Task: estimate the r2SCAN result for Pd7Pt2 (P-31m).
Answer: magnitude of the Pd spin magnetic moment with spin-orbit coupling 0.24 μ_B, magnitude of the Pt spin magnetic moment with spin-orbit coupling 0.22 μ_B and net spin magnetisation including spin-orbit coupling 2.02 μB per formula unit

Task: estimate the r2SCAN+rVV10 shifted to the HSE06 gap result for ZrSnTe3 (Pnma).
Answer: calculated absorption onset relative to the band gap 0.05 eV, direct optical absorption onset E_onset at 10 μm⁻¹ 1.17 eV, α at 589 nm (direct transitions only) 36 per μm and limiting efficiency of a 0.5-micrometre-thick solar cell based on the direct absorption spectrum 19.0 %